First-principles data

We ran DFT-PBE on monoclinic LiYO$_2$ and found that its ΔH$_f$ is -2.93 eV per atom.

We ran an optimally tuned hybrid (PBE-based) on Sr2AlSbO6 (Fm-3m) and found that its tuned SR EXX fraction is 28.5 % and its Wannier spread Ω of the orbital used for tuning is 1.09 Å².

We ran DFT-PBEsol on LaIrAs (I4$_1$md) and found that its bulk resistivity at room temperature is 135.0 μΩ·cm.

We ran DFT-r2SCAN on Ca$_2$Pd$_4$As$_3$ (I-4m2) and found that its solar absorptivity of a planar surface is 48 %, its LSPR quality factor −ε′/ε″ (λ = 633 nm) is 0.19, its optical reflectivity at a wavelength of 633 nm is 50 % and its light transmittance τ$_v$ of a layer of thickness 10 nm under daylight illumination is 36 %.

We ran DFT-r2SCAN on Pt4Ge3As2Se3 (R3) (remark: without LO-TO splitting) and found that its top zone-centre optical mode is 275 cm⁻¹.

We ran DFT-r2SCAN on Tl$_2$SnO$_3$ (Cmcm) and found that its cell volume per atom is 18.9 A^3/atom.

We ran Boltzmann equation in PET-MAD, on a structure that the potential relaxed and DFT didn't on Ba1 Ge1 Na2 Te4 (I$\bar{4}$2d) (temperature: 300) and found that its mean lattice thermal conductivity κ$_L$ at 300 K (BTE, machine learning potential) is 0.54 W/m·K, its largest principal value of the lattice thermal conductivity tensor at 300 K (machine learning interatomic potential, phonon BTE) is 0.73 W/m·K, its Boltzmann-transport lattice thermal conductivity κ$_l$ along the poorest-conducting direction at 300 K from a machine-learned force field is 0.45 W/m·K, its max-to-min anisotropy ratio of the phonon thermal conductivity at 300 K from BTE calculations with a machine-learned force field is 1.63, its average lattice thermal conductivity without isotope scattering at 300 K from the Boltzmann transport equation with a machine-learned interatomic potential is 0.55 W/m·K and its mode-averaged relative phonon linewidth ⟨Γ/ω⟩ (MLFF + BTE, 300 K) is 5.1 %.

We ran DFT-HSE06 on MgCdSn$_2$O$_6$ (Amm2) and found that its cell volume per atom is 11.4 A^3/atom.

We ran DFT-HSE06 on KNa(NO2)2 (Fddd) and found that its calculated lowest direct bandgap is 4.51 eV.

When Li$_2$PdGe$_2$ (I4$_1$/amd) is calculated with DFT-r2SCAN, the net magnetization is 0.00 Bohr magnetons per atom.

We ran B3LYP on Sr$_2$TiSnO$_6$ (P4/mmm) and found that its calculated electronic band gap is 4.74 eV.

We ran DFT-r2SCAN on CeIr$_2$Sn$_2$ (P4/nmm) and found that its net magnetization is 0.00 Bohr magnetons per atom.

When RbSrBiO$_3$ (P-3) is calculated with DD-r2SCANH with spin-orbit coupling, the calculated electronic band gap is 5.24 eV.

When γ-molybdenum monocarbide (P-6m2) is calculated with revPBE, the density of electronic states g(E) within roughly 0.2 eV on either side of the Fermi level is 0.210 states/eV per atom, the ⟨v$_F$⟩ is 5.662 10⁵ m/s, the intraband plasma frequency ω$_p$ (isotropic average) is 4.129 eV, the Drude plasma frequency for light polarized in the basal plane is 4.281 eV, the intraband plasma frequency ω$_p$ (E ∥ c) is 3.807 eV and the directionally averaged resistivity–mean free path product is 16.70 10⁻¹⁶ Ω m².

We ran DFT-r2SCAN on Ra$_5$Cl$_2$F$_8$ (R3m) and found that its cell volume per atom is 22.3 A^3/atom.

When ReB (Cmcm) is calculated with DFT-PBE, the B$_0$ is 334 GPa.

We ran DFT-r2SCAN on stibnite (antimony(III) sulfide) (Pnma) and found that its static k value is 60.1. As measured, Sb2S3 (Pnma) has a static permittivity of 15 (stibnite, in the basal plane, 298 K, at 1 kHz).

We ran MACE-MPA-0 (machine-learned potential) on PdAu$_4$ (C2/m) (+3% biaxial strain in the (010) plane) and found that its elastic strain energy is 14.95 meV atom⁻¹ and its average in-plane stress (tensile positive) is 4.663 GPa.

We ran r2SCAN+rVV10 on La$_2$TiTeS$_4$ (Pnma) and found that its crystal density is 4.96 g/cc, its decomposition energy ΔE$_d$ (compound minus competing phases) is 60 meV atom⁻¹ and its cohesive energy of the solid is 5.52 eV per atom.

When K2AlHF4 (P4/mmm) is calculated with DFT-HSE06, the calculated electronic band gap is 7.44 eV.

When MnGeO$_4$ (I4$_1$md) is calculated with DFT-r2SCAN, the crystal density is 5.73 g/cc, the decomposition energy ΔE$_d$ (compound minus competing phases) is 6 meV atom⁻¹ and the cohesive energy of the solid is 4.98 eV per atom.

When tetragonal BaNi2As2 (I4/mmm) is calculated with DFT-r2SCAN, the solar absorptivity of a planar surface is 49 % and the light transmittance τ$_v$ of a layer of thickness 200 nm under daylight illumination is 0.0 %.

When Cs$_2$NaLi$_5$S$_4$ (Cm) is calculated with DFT-r2SCAN, the crystal density is 2.68 g/cc, the decomposition energy ΔE$_d$ (compound minus competing phases) is 39 meV atom⁻¹ and the cohesive energy of the solid is 3.23 eV per atom.

When Li$_3$H$_2$F (P-3m1) is calculated with DFT-r2SCAN, the high-frequency dielectric constant is 2.97, the lowest zone-center optical phonon frequency is 204 cm⁻¹, the max. Gamma-point phonon frequency (incl. LO/TO splitting) is 1157 cm⁻¹ and the average frequency ω$_{avg}$ of the polar lattice vibrations is 352 cm⁻¹.